Simulation summary

| Compound | Space group | Theory | Remark | Magnetic moment [μB/formula unit] |
|---|---|---|---|---|
| Ge1 O4 Ti1 | P2_12_12, #18 | r²SCAN | - | 0.00 |
| Sr29Sm2O32 (strontium samarium oxide) | I4/mmm, #139 | r²SCAN | 4f moments left out | 0.00 |
| K3AgCo2F9 (potassium silver cobalt fluoride) | C2/m, #12 | r2SCAN+U | - | 0.00 |
| TmHfN2 (thulium hafnium nitride) | P6_3/mmc, #194 | r²SCAN | 4f moments left out; the magnetic order is undecided | 0.22 |
| zavaritskite (BiOF) | P4/nmm, #129 | r2SCAN+rVV10 | - | 0.00 |
| AcTiO3 (actinium titanium oxide) | I4/mcm, #140 | r²SCAN | - | 0.00 |
| Ca4FeO5 (calcium iron oxide) | I4/m, #87 | r²SCAN | another spin order may be lower | 4.0 |
| Cs2 I1 O6 | Cmmm, #65 | r²SCAN | - | 1.49 |
| RuMo7Se16 (ruthenium molybdenum selenide) | P1, #1 | r2SCAN+rVV10 | - | 0.00 |
| Ni5Sb2 (nickel antimonide) | C2/m, #12 | r²SCAN | - | 0.00 |
| PbZn2PI3 | Pm | r2SCAN+rVV10 | - | 0.00 |
| MoRu2Co3 | P3m1 | PW91 | another spin order may be lower | 3.02 |
| Cl1 La4 Sb3 | I4/mmm, #139 | r2SCAN+rVV10 | - | 0.00 |
| Ag2HgSnTe4 (silver mercury tin telluride) | I-42m, #121 | HSE06+D3 | - | 0.00 |
| YNiGe3 (yttrium nickel germanide) | Cmmm, #65 | r²SCAN | - | 0.00 |
| AgHg3Cd8Se12 (silver mercury cadmium selenide) | P1, #1 | r2SCANh | - | 0.00 |
| Au2MoO4(CO2) | I4/mcm | r2SCAN+rVV10 | - | 0.00 |
| AuRuF7 (gold ruthenium fluoride) | C2/c, #15 | r2SCAN+rVV10 | - | 0.00 |
| TaAu2 | P4/nmm | r²SCAN | - | 0.00 |
| intermetallic Co2Pt3NiAu2 | P-1, #2 | HSE12 | another spin order may be lower | 5.88 |
| Fe2AlCrO6 (iron aluminum chromium oxide) | Pna2_1, #33 | r2SCAN+U | - | 0.00 |
| intermetallic Mn2Fe | I4/mmm, #139 | r²SCAN | - | 0.00 |
| NbMnAs (niobium manganese arsenide) | P-62m, #189 | v2-sregTM | not the ground state | 1.44 |
| In4S (indium sulfide) | I4/m, #87 | r2SCAN+rVV10 | - | 0.00 |
| MgP4 (magnesium phosphide) | C2/c, #15 | r²SCAN | - | 0.00 |
| Co6NiPt | Fm-3m | r²SCAN | - | 12.74 |
| BaFeAlO4 (barium iron aluminum oxide) | Pm, #6 | r2SCAN+U | - | 0.00 |
| Nb3Ni3C (niobium nickel carbide) | Fd-3m, #227 | r²SCAN | - | 1.28 |
| wurtzite ZnSe | P63mc | r²SCAN | - | 0.00 |
| intermetallic MnCo3Ga2 | P2/m, #10 | HSE | doubtful: it relaxed to a cell whose proportions differ from the given one's by over 8%; another spin order may be lower | 9.03 |
| In2CrF6 (indium chromium fluoride) | P-1, #2 | r2SCAN+U | - | 0.00 |
| Ta2NiSi2 (tantalum nickel silicide) | Immm, #71 | r²SCAN | - | 0.00 |